Simulation summary

We ran r²SCAN+rVV10 on C22H24N4O10 in P-1 and found that its average Bader charge of C is 0.53 e, its average Bader charge of H is 0.18 e, its average Bader charge of O is -1.24 e and its average Bader charge of N is -0.90 e.
When ScPuI4 in P2/m is calculated with r²SCAN+rVV10, the average Bader charge of Sc is 1.50 e, the average Bader charge of Pu is 1.39 e and the average Bader charge of I is -0.72 e.
When orthorhombic Au₈Ga intermetallic in Immm is calculated with r2SCAN, the average Bader charge of Au is -0.09 e and the average Bader charge of Ga is 0.75 e.
When triclinic VTe₄At in P1̄ is calculated with r²SCAN+rVV10, the average Bader charge of V is 1.14 e, the average Bader charge of Te is -0.20 e and the average Bader charge of At is -0.34 e.
We ran r2SCAN on Pt3AuZn6 in P21/m and found that its average Bader charge of Pt is -0.83 e, its average Bader charge of Au is -0.63 e and its average Bader charge of Zn is 0.52 e.
We ran r2SCAN on Tm2Ti2O7 in Fd-3m and found that its average Bader charge of Tm is 2.24 e, its average Bader charge of Ti is 2.39 e and its average Bader charge of O is -1.32 e.
We ran r2SCAN on tetragonal Ca₂Au₃Zn₄Al intermetallic in P4̄m2 and found that its average Bader charge of Ca is 1.45 e, its average Bader charge of Au is -1.26 e, its average Bader charge of Zn is -0.01 e and its average Bader charge of Al is 0.93 e.
When Co2PdPt9 in P4/mmm is calculated with r2SCAN, the average Bader charge of Co is 0.79 e, the average Bader charge of Pd is 0.16 e and the average Bader charge of Pt is -0.19 e.
We ran r²SCAN+rVV10 on trigonal calcium bismuth nitride Ca₉Bi₃N₂ in P3̄m1 and found that its average Bader charge of Ca is 1.30 e, its average Bader charge of Bi is -2.22 e and its average Bader charge of N is -2.05 e.
We ran r²SCAN+rVV10 on C11H14N4 in P-1 and found that its average Bader charge of C is 0.28 e, its average Bader charge of H is 0.08 e and its average Bader charge of N is -1.06 e.
We ran r2SCAN on tetragonal lanthanum manganese ruthenium arsenide LaMnRuAs₂ in I4̄m2 and found that its average Bader charge of La is 1.52 e, its average Bader charge of Mn is 0.77 e, its average Bader charge of Ru is -0.39 e and its average Bader charge of As is -0.95 e.
We ran r²SCAN+U on spinel ZnFe₂O₄ in Fd3̄m and found that its average Bader charge of Zn is 1.35 e, its average Bader charge of Fe is 1.92 e and its average Bader charge of O is -1.30 e.
We ran r2SCAN on K2Zn2Mo3O12 in P21/c and found that its average Bader charge of K is 0.90 e, its average Bader charge of Zn is 1.45 e, its average Bader charge of Mo is 2.72 e and its average Bader charge of O is -1.07 e.
We ran r²SCAN+rVV10 on rhombohedral thallium bismuth indium iodide TlBiIn₂I₆ in R3 and found that its average Bader charge of Tl is 0.60 e, its average Bader charge of Bi is 1.20 e, its average Bader charge of In is 0.66 e and its average Bader charge of I is -0.52 e.
We ran r2SCAN on Mg3Pd5Ag in P63/mcm and found that its average Bader charge of Mg is 1.59 e, its average Bader charge of Pd is -0.91 e and its average Bader charge of Ag is -0.25 e.
We ran r2SCAN on Y2RhCu2 in C2/m and found that its average Bader charge of Y is 1.61 e, its average Bader charge of Rh is -1.46 e and its average Bader charge of Cu is -0.88 e.
When triclinic barium phosphide BaP₁₅ in P1̄ is calculated with r²SCAN+rVV10, the average Bader charge of Ba is 1.42 e and the average Bader charge of P is -0.09 e.
We ran r2SCAN on orthorhombic europium tantalum oxide Eu₂Ta₂O₇ in Cmcm and found that its average Bader charge of Eu is 1.72 e, its average Bader charge of Ta is 2.95 e and its average Bader charge of O is -1.34 e.
We ran r2SCAN on tetragonal ZrNiAu intermetallic in I4mm and found that its average Bader charge of Zr is 1.70 e, its average Bader charge of Ni is -0.57 e and its average Bader charge of Au is -1.13 e.
When tetragonal Zr₂As₃Se in P4mm is calculated with r2SCAN, the average Bader charge of Zr is 1.79 e, the average Bader charge of As is -0.83 e and the average Bader charge of Se is -1.10 e.
We ran r2SCAN on HfZr2NiCu2In3 in Amm2 and found that its average Bader charge of Hf is 1.48 e, its average Bader charge of Zr is 1.47 e, its average Bader charge of Ni is -0.98 e, its average Bader charge of Cu is -1.23 e and its average Bader charge of In is -0.32 e.
We ran r2SCAN on orthorhombic calcium silver germanide CaAg₄Ge₂ in Cmmm and found that its average Bader charge of Ca is 1.44 e, its average Bader charge of Ag is -0.14 e and its average Bader charge of Ge is -0.43 e.
We ran r²SCAN+U+rVV10 on orthorhombic Rb₂CuBr₃Cl in Immm and found that its average Bader charge of Rb is 0.85 e, its average Bader charge of Cu is 0.85 e, its average Bader charge of Br is -0.63 e and its average Bader charge of Cl is -0.67 e.
We ran r2SCAN on monoclinic LaPt₂Al₃ intermetallic in C2/m and found that its average Bader charge of La is 1.59 e, its average Bader charge of Pt is -3.28 e and its average Bader charge of Al is 1.66 e.